Computed values

compound  system  lab value  theory  remark  theoretical widest gap near the Fermi level [eV]  net spin moment of the cell [μB]  largest spin moment on one atom [μB]
scheelite-type YVO$_{4}$  nickel atom occupying a vanadium lattice site (Ni$_\text{V}$), 25% Ni  undoped YVO4 (I41/amd): band gap = 3.7 eV (phosphor host, Eu activated)  HSE06  doubtful: two programs disagree under PBEsol  1.102  5  2.141